TiP2 [Pnma]
functional: r2SCAN
net moment: 0.00 μB/formula unit

Fe2As [P4/nmm]
functional: r2SCAN+SOC
remark: other calculations of this phase find no net moment
net moment: 5.47 μB/formula unit

SiSCl2 [Pna21]
functional: SCAN
net moment: 0.00 μB/formula unit

A15 V3Sn [Pm-3n]
functional: BLYP
net moment: 0.00 μB/formula unit

Y3MnGa3 [C2/m]
functional: r2SCAN
net moment: 2.80 μB/formula unit

MnPt7 [I4/mmm]
functional: mBEEF
net moment: 0.00 μB/formula unit

Tl2SrO2 [P-3m1]
functional: r2SCAN
net moment: 0.00 μB/formula unit

Ni4CoTe8 [P-3m1]
functional: r2SCAN
remark: the magnetic order is undecided
net moment: 0.00 μB/formula unit

TbAu2Si2 [I4/mmm]
functional: r2SCAN
remark: 4f moments left out
net moment: 0.00 μB/formula unit

Y3Te2Se [C2/m]
functional: PBEsol
net moment: 0.00 μB/formula unit

MnNiSe3S [Cm]
functional: rev-vdW-DF2
remark: another spin order may be lower
net moment: 2.44 μB/formula unit

Ca5La3Cu8O16 [P4/mmm]
functional: r2SCAN
net moment: 0.00 μB/formula unit